When Ba2ZnAmO6 (space group Fm-3m) is calculated with DFT (r2SCAN), the total magnetic moment per atom is 0.0 μB/atom.

We ran r²SCAN+rVV10 on cubic intermetallic YCrNi4 (space group F-43m, cubic) and found that its total magnetic moment per atom is 1.0 μB/atom.